With r2SCAN shifted to the HSE06 gap, we obtain for FrInH4 [No. 141] an E_onset (direct absorption, α = 1/μm) of 5.45 eV, a calculated excess of the optical onset over the energy gap of 0.40 eV, an E_onset (direct absorption, α = 10/μm) of 5.73 eV, an α at 589 nm (direct transitions only) of 0.00 per μm and an ideal PCE at 0.5 μm absorber thickness (direct transitions only) of 0.0 %.

Calculations on RbNbWO6 [No. 74] with r2SCAN shifted to the HSE06 gap yield an E_onset (direct absorption, α = 1/μm) of 4.40 eV, a calculated excess of the optical onset over the energy gap of 0.31 eV, an E_onset (direct absorption, α = 10/μm) of 4.65 eV, an α at 589 nm (direct transitions only) of 0.00 per μm and an ideal PCE at 0.5 μm absorber thickness (direct transitions only) of 0.0 %.